First-principles data

| Crystal | Space group | Theory | Result |
|---|---|---|---|
| tetragonal intermetallic Ti4CuZn3 | P4/mmm | r²SCAN | Im ε_inter at ħω = 3 eV 13; Im ε_inter at ħω = 5 eV 5.9 |
| Zn(0001) on WSi2(001) (molybdenum disilicide structure) | - | r2SCAN+rVV10 | work of interfacial separation per unit area 1.96 J m⁻²; Wad (capped at 2γ_metal) 1.15 J m⁻²; contact angle 0 deg; metal–substrate distance 2.06 Å |